SevenNet-0 (machine-learned potential) predicts that AuKSeS in Pmc2₁, No. 26 has a transverse acoustic velocity vT in polycrystalline form of 1.074 km s⁻¹ and a Debye temperature (elastic) of 118.7 K. rVV10 gives InSb3STeSe4 in Cm a maximum phonon frequency at Γ (simulation cell) of 205.2 cm⁻¹ and an enthalpy of mixing ΔH_mix from the Cm end members InSb₃STe₅ and InSb₃SSe₅ of -0.048 meV/atom. r2SCAN + spin-orbit coupling predicts that C₁₈H₁₀N₂S₂ in Pmn2₁, No. 31 has a SOC-induced valence-band spin splitting of 0.00 meV and a CB spin splitting of 0.00 meV. r2SCAN predicts that MnCu₂SiSe₄ in Pmn2₁, No. 31 has a u_rms(Si) along a at 298 K of 0.095 Å, a b-axis RMS displacement of Si at 298 K of 0.095 Å, an rms displacement of Si along c at 298 K of 0.093 Å, a u_rms(Se) along a at 298 K of 0.104 Å, a b-axis RMS displacement of Se at 298 K of 0.104 Å and an rms displacement of Se along c at 298 K of 0.100 Å. r2SCAN predicts that AlGaNi₂ in Fm-3m, No. 225 has a formation energy from the elements of -0.52 eV atom⁻¹. r2SCAN predicts that Sn₂Al₃CoY₃ in P-62m, No. 189 has an a-axis lattice constant of 7.205 Å, a c-axis lattice parameter of 4.272 Å, a ρ of 5.568 g/cm3 and an average nearest-neighbor distance of 2.745 Å. r2SCAN predicts that Bi4V2O11 in P1 has a number of electrons in occupied 2p states per O atom of 4.9 and a centre of gravity of the occupied O 2p states with respect to the top of the valence band of -2.35 eV. HSE06 predicts that Al₂Zr₆PN in C2/m, No. 12 has a formation energy from the elements of -0.97 eV atom⁻¹.